Calculated properties

CsLiZnTe2 (space group I-4m2); HSE06 hybrid DFT; mean electron mass 0.21 electron masses
Rb3Pb2SnCl9 (space group P-3m1); r2SCAN+rVV10; mean electron mass 0.37 electron masses
mercury(II) hydroxide fluoride (Hg(OH)F) (space group P212121); r2SCAN meta-GGA; mean electron mass 0.57 electron masses
CaNpTiO6 (space group P-31c); r2SCAN meta-GGA; mean electron mass 13.00 electron masses
CaAlAtO6 (space group P-31c); r2SCAN meta-GGA; mean electron mass 0.75 electron masses
ordered Hg0.5Zn0.5S (space group I-42d); r2SCAN meta-GGA; mean electron mass 0.13 electron masses
niobium oxide diiodide (NbOI2) (space group C2/m); r2SCAN+D3(BJ) (remark: doubtful); mean electron mass 0.54 electron masses
C6H9N3S2 (space group P21); HSE06+D3(BJ); mean electron mass 1.69 electron masses
Li3TaO4 (space group Pmn21); r2SCAN meta-GGA; mean electron mass 0.71 electron masses
CdIn2SnBr6 (space group P4mm); r2SCAN+rVV10; mean electron mass 0.32 electron masses
Cs2SiH6 (space group P-3m1); DFT-LDA; mean electron mass 0.40 electron masses
AgCrHfS4 (space group P2/m); r2SCAN meta-GGA; mean electron mass 0.65 electron masses